Computed values

[r2SCAN] Ba₂Si₃O₈ (P2₁/c): 5p orbital population per Ba atom (occupied states) = 5.9, occupied Ba 5p band centre relative to the VBM = -10.02 eV, 3p orbital population per Si atom (occupied states) = 0.9, occupied Si 3p band centre relative to the VBM = -4.39 eV, 2p orbital population per O atom (occupied states) = 5.2, occupied O 2p band centre relative to the VBM = -2.42 eV
[HSE06] wurtzite GaN (P63mc), Sc on Ga's site next to interstitial F (remark: Sc_Ga–F_i can rearrange into a lower defect; F_i can rearrange into a lower defect): binding energy for EF = Ev + Eg/2 (positive = bound) = 0.74 eV, binding energy for n-type limit, EF = Ec (positive = bound) = 0.74 eV, binding energy for neutral pair from neutral constituents (positive = bound) = 0.57 eV
[HSE06 + spin-orbit coupling] AuRbI₃ (C2/m), n-type conduction: maximum S²σ/τ at 300 K = 10 ×10¹⁰ W/(m K² s), maximum S²σ/τ at 600 K = 18 ×10¹⁰ W/(m K² s), maximum S²σ/τ at 900 K = 26 ×10¹⁰ W/(m K² s)
[r2SCAN] Ag2CrO4 (Pnma): 4d orbital population per Ag atom (occupied states) = 9.8, occupied Ag 4d band centre relative to the VBM = -2.02 eV, 3d orbital population per Cr atom (occupied states) = 4.0, occupied Cr 3d band centre relative to the VBM = -4.86 eV, 2p orbital population per O atom (occupied states) = 4.8, occupied O 2p band centre relative to the VBM = -3.85 eV
[r2SCAN] FePd3Pt4 (I4/mmm): computed electronic band gap Eg with SOC included = 0.00 eV
[r2SCAN] GaTi₆C₃ (P2₁/m): average Ti Bader charge = 1.30 e, average Ga Bader charge = -1.42 e, average C Bader charge = -2.13 e
[r2SCAN] Ru₂VTi₃ (P4/mmm): maximum spin moment within an atomic sphere = 2.02 Bohr magnetons
[r2SCAN+rVV10] Na₂Cs₃I₃Br₂ (I4/mmm): 5p orbital population per Cs atom (occupied states) = 6.0, occupied Cs 5p band centre relative to the VBM = -7.17 eV, 5p orbital population per I atom (occupied states) = 5.7, occupied I 5p band centre relative to the VBM = -0.57 eV, 4p orbital population per Br atom (occupied states) = 5.8, occupied Br 4p band centre relative to the VBM = -1.55 eV
[r2SCAN+rVV10] α-Al(100)/tetragonal YSi₂(001): work of separation = 2.25 J m-2, minimum interfacial distance = 2.59 angstrom, work function of Al minus that of YSi₂ = -0.223 eV
[r2SCAN+rVV10 shifted to the HSE06 gap] C₂H₁₄Cl₂CuN₁₀O₁₄ (P1̄): refractive index at 35° from [001] at a wavelength of 589 nm = 1.49, index of refraction at 589 nm for light polarized almost perpendicular to the ac-plane = 1.73, real part of the refractive index at 589 nm with the electric field 51° off the a axis = 1.73
[r2SCAN] PdRe₄Ta₂Ti₃ (P4/mmm), (115) face: surface energy γ = 2.94 J m-2
[r2SCAN] CuTmGe (P6₃/mmc): reflection dip wavelength λ_dip = 720 nm, reflectance at the dip minimum = 56 %